Within r2SCAN meta-GGA, LaIrSbO in P4/nmm is found to have a DOS at EF of 0.31 per eV per atom. δ-FeAl3Si2 in Pbcn was studied in r2SCAN meta-GGA, where its DOS at EF equals 0.29 per eV per atom. BaAu4Bi4 in P42/nmc was studied in r2SCAN+rVV10, where its DOS at EF equals 0.46 per eV per atom. Hf3Ta3N in Fd-3m was studied in r2SCAN meta-GGA, where its DOS at EF equals 0.89 per eV per atom. Within r2SCAN meta-GGA, CaLaGa2 in Amm2 is found to have a DOS at EF of 0.69 per eV per atom. Within r2SCAN meta-GGA, TiMnGa2 in P4/mmm is found to have a DOS at EF of 0.52 per eV per atom. C15 MgCu2 was studied in r2SCAN meta-GGA, where its DOS at EF equals 0.39 per eV per atom. Within r2SCAN meta-GGA, La3Pt2Ga3 in P-62m is found to have a DOS at EF of 0.69 per eV per atom. Within r2SCAN meta-GGA, Rh3PtSn4 in Pm is found to have a DOS at EF of 0.37 per eV per atom. Within r2SCAN meta-GGA, Sc2FeGe2 in C2/m is found to have a DOS at EF of 0.39 per eV per atom. Sr4CaAg2 in P21/m was studied in r2SCAN meta-GGA, where its DOS at EF equals 0.86 per eV per atom. Mg2ZrZn in Pmmm was studied in r2SCAN meta-GGA, where its DOS at EF equals 0.46 per eV per atom. Within r2SCAN+rVV10, Au2RuCl6 in C2/c is found to have a DOS at EF of 0.30 per eV per atom. Sr2Pt4ZnAl3 in P-4m2 was studied in r2SCAN meta-GGA, where its DOS at EF equals 0.40 per eV per atom. Within r2SCAN meta-GGA, YTi2Pd8 in C2/m is found to have a DOS at EF of 0.56 per eV per atom. KCuCrSe3 in P21/m was studied in r2SCAN meta-GGA, where its DOS at EF equals 0.27 per eV per atom. Within r2SCAN meta-GGA, Sr2CoRh2 in Immm is found to have a DOS at EF of 0.57 per eV per atom. TiNb3Mo in Cm was studied in r2SCAN meta-GGA, where its DOS at EF equals 1.12 per eV per atom. Within r2SCAN meta-GGA, Cu2Au8Al in C2/m is found to have a DOS at EF of 0.27 per eV per atom. Within r2SCAN meta-GGA, PdPb2 in I4/mcm is found to have a DOS at EF of 0.50 per eV per atom. Ba2Pd3Ga4Sn in P-4m2 was studied in r2SCAN meta-GGA, where its DOS at EF equals 0.55 per eV per atom. Within r2SCAN meta-GGA, CrNi5Rh2 in Pbam is found to have a DOS at EF of 1.17 per eV per atom. GdCr2Al20 in Fd-3m was studied in r2SCAN meta-GGA, where its DOS at EF equals 0.42 per eV per atom. Within r2SCAN+rVV10, InTi4Te8 in R-3m is found to have a DOS at EF of 0.45 per eV per atom. Within r2SCAN meta-GGA, TiTa2NbB4 in Pmm2 is found to have a DOS at EF of 0.23 per eV per atom. ScRhAuZn in I-4m2 was studied in r2SCAN meta-GGA, where its DOS at EF equals 0.32 per eV per atom. Within r2SCAN meta-GGA, NiRu4Ir4 in I4/mmm is found to have a DOS at EF of 0.84 per eV per atom. Within r2SCAN meta-GGA, Sc6SiP2Se3 in C2/m is found to have a DOS at EF of 0.33 per eV per atom. La2Mg4IrCu in Amm2 was studied in r2SCAN meta-GGA, where its DOS at EF equals 0.49 per eV per atom. Within r2SCAN+rVV10, Bi3Te4 in Cmmm is found to have a DOS at EF of 0.41 per eV per atom. Within r2SCAN meta-GGA, BaAu5 in R32 is found to have a DOS at EF of 0.27 per eV per atom. Within r2SCAN meta-GGA, Sr4CaMg2 in R-3m is found to have a DOS at EF of 1.13 per eV per atom.